{"formula": "PbGe4C", "sg": "P3m1", "xc": "PET-MAD-S 1.6 (machine-learned potential)", "average volume per atom [A^3/atom]": 21.2}